DFT results

| crystal | symmetry | theory | unit cell volume (Z = 4) [Å³] |
|---|---|---|---|
| Gd2Ba3P4S16 | Pbcn, no. 60 | revPBE | 2755 |